| Crystal | Space group | System | Theory | Remark | Result |
|---|---|---|---|---|---|
| Mn3Co | Immm | - | r²SCAN | - | magnetic moment per atom 3.13 Bohr magnetons per atom |
| monoclinic Ba3NF3 | P2_1/m, monoclinic | interstitial N (N_i) | HSE06 | further charges may be stable | charge-state transition level (0/-1) referenced to the VBM 1.82 eV; charge-state transition level (0/-1) under the CBM 0.45 eV |
| (04-1)-oriented triclinic Tc3Fe9Co surface | P1, triclinic | - | r²SCAN | - | surface energy 2.51 J/m² |
| Nb6Ni16Ge7 | Fm-3m | - | r²SCAN | - | modulus of rigidity 96.9 GPa; Young modulus 253 GPa; Poisson ratio 0.31; mass density 9.09 g/cm³; K 218 GPa; universal elastic anisotropy (A_U) 0.00 |
| orthorhombic Cu6InAl6 | Immm, orthorhombic | - | r²SCAN | - | number of electrons in occupied 3p states per Al atom 2.4; occupied Al 3p band centre relative to E_F -4.24 eV |
| alpha-Si3N4 | P31c | interstitial Li, in the growth that favours it most | r²SCAN with HSE06 band edges | further charges may be stable | energy of formation for net charge +1 with the electron chemical potential at the VBM -2.34 eV |
| tetragonal CaCdSi2N4 | I-4, tetragonal | - | r²SCAN+D4 | - | lowest ω_opt(Γ) (< 0 if imaginary) 138.0 cm^-1; mean high-frequency relative permittivity 5.090; static refractive index n(0) averaged over directions 2.256; birefringence (n_e − n_o) -0.053 |
| hexagonal lanthanum oxide | - | pair made of a substitutional Zr impurity at the La site and an O vacancy defect (Zr_La–v_O) | r²SCAN | - | binding energy of the complex (isolated defects minus complex) for Zr_La⁺¹ + v_O⁺² → (Zr_La–v_O)⁺³ 0.55 eV; binding energy of the complex (isolated defects minus complex) for Zr_La⁺¹ + v_O⁺¹ → (Zr_La–v_O)⁺² 0.33 eV; binding energy of the complex (isolated defects minus complex) for Zr_La⁺¹ + v_O⁰ → (Zr_La–v_O)⁺¹ 0.30 eV |
| tetragonal TaWAl6 | P4/mmm, tetragonal | - | r²SCAN | - | mean Bader basin volume V_Bader of Ta 24.2 Å^3; mean Bader basin volume V_Bader of W 33.4 Å^3; mean Bader basin volume V_Bader of Al 10.8 Å^3 |
| Ca4Ti4GeSi3O20 | P1 | - | r²SCAN | signs depend on the cell's orientation | piezoelectric constant d11 -0.1 pC/N; piezoelectric constant d12 4.5 pC/N; piezoelectric constant d13 -0.2 pC/N; piezoelectric constant d14 1.6 pC/N; piezoelectric constant d15 -1.2 pC/N; piezoelectric constant d16 -6.6 pC/N |
| tetragonal YAu2Zn6 | P4/mmm, tetragonal | - | r²SCAN | - | interband ε_2 at 0.5 eV 69; interband ε_2 at 0.75 eV 37; interband ε_2 at 1 eV 37; interband ε_2 at 1.25 eV 20; interband ε_2 at 1.5 eV 19; interband ε_2 at 2 eV 25 |
| tetragonal ordered In0.25Ga0.5Al0.25Sb | I-4, tetragonal | +3% strain along [110], no Poisson relaxation | PET-MAD-S 1.6 (machine-learned potential) | - | lowest ω_opt(Γ) (< 0 if imaginary) 54.82 cm^-1 |
| monoclinic SnCl3 | C2/m, monoclinic | pressure: 6 GPa | rVV10 | doubtful: the cells may differ in a second way, such as a distortion that only some of them made, so their differences needn't come from the stated change | cell volume per atom 23.6 Å³/atom |
| tetragonal Sr2CuO2Cl2 (strontium copper oxychloride) | I4/mmm, tetragonal | - | r²SCAN | - | Pugh's ductility index (B/G) 1.57; compressional wave velocity 4.97 km s⁻¹; transverse speed of sound 2.92 km s⁻¹; average sound speed v_avg 3.23 km s⁻¹; Θ_D 369 K; glass limit of κ_lat 0.89 W/(m K) |
| trigonal Tl2TiF6 | P-3m1, trigonal | mobile electrons | r²SCAN + SOC | The electrons are so heavy that they may hop rather than move in bands, which the calculation assumes | S (300 K, doping 1e+18 cm⁻³) -852 μV/K; S (300 K, doping 1e+19 cm⁻³) -654 μV/K; S (300 K, doping 1e+20 cm⁻³) -456 μV/K; S (300 K, doping 1e+21 cm⁻³) -263 μV/K |
| Ba6N2Te3 | R-3c | - | r²SCAN+rVV10 | - | hull distance 0.0 meV/atom; cohesive energy 4.29 eV per atom; mass density 5.52 g/cm³; formation energy with SOC -1.515 eV per atom |